SevenNet-0 (machine-learned potential) run on NaLaZr2O6 in Cm, no. 8 finished: conventional cell volume (20 atoms) = 292.3 Å³
r²SCAN run on La2CdAl3 in P63/mmc, no. 194 finished: volume of the unit cell = 278.0 Å³, number of formula units Z = 2